- Ti3Ga2N in P4132: linear response in r²SCAN electron-phonon mass enhancement parameter λ at the r2SCAN level 0.40